compound, system, method, phonon thermal conductivity [W/m-K], monoisotopic lattice thermal conductivity [W/m-K], lattice thermal conductivity including grain-boundary scattering (100 nm grains) [W/m-K], lattice component of thermal diffusivity [mm²/s], C_V/V [MJ/(m³ K)], anharmonic phonon linewidth as a percentage of phonon frequency (weighted by heat capacity)
rutile ruthenia, calculated at 600 K, DFT (r2SCAN), 24, 25, 15, 6.8, 3.61, 1.2